First-principles data

Am2O2S (space group P-3m1, No. 164) | r²SCAN | calculated whole band gap of the insulating spin 3.55 eV